Computed values

| Formula | Space group | Case | Theory | Result |
|---|---|---|---|---|
| potassium palladium hydride (K3PdH3) | P42/mnm, no. 136 | - | r²SCAN | energy of formation -0.29 eV/atom |
| rock-salt hafnium(III) nitride | - | substitutional magnesium on the hafnium site, 1 in every 27 substituted | HSE06 | density of states within about 0.4 eV of the Fermi level 0.222 states/eV per atom |
| Ti3CN2 | Immm, no. 71 | - | revTPSS | volume 9.7 Å³/atom |
| Sr(AsF6)2 | I-42d | - | r²SCAN | mean Bader basin volume (Sr) 16.8 Å³; mean Bader basin volume (As) 5.0 Å³; mean Bader basin volume (F) 15.5 Å³ |
| La2AsTe | R-3m | - | LDA | density of states within about 0.2 eV of the Fermi level 0.385 states/eV per atom; mean Fermi velocity 6.316 10⁵ m/s; shear modulus (Hill average) 39.13 GPa; Young's modulus (Hill average) 99.16 GPa; elastic constant C11 121.5 GPa; elastic constant C12 35.63 GPa |
| Y-Rh-Pt compound Y4Rh3Pt | P4/mmm, no. 123 | (110) in-plane biaxial strain of +1% | PBEsol | calculated band gap 0.00 eV |
| Zr-Zn-Al compound Zr3Zn2Al | P4/mmm, no. 123 | - | r²SCAN | width of hyperbolic range 0.00 eV; mean interband ε2 from 800 to 2500 nm 35 |
| Fe-Rh-Pt compound FeRh2Pt | Pmm2, no. 25 | - | r²SCAN | resistivity times mean free path along worst axis 10.4 ×10⁻¹⁶ Ω m²; spin polarisation of current 1 % |